Calculated properties

- MnNi₃Te₂Se₂ (Cmm2): r2SCAN cell volume (Z = 2) 330.3 Å³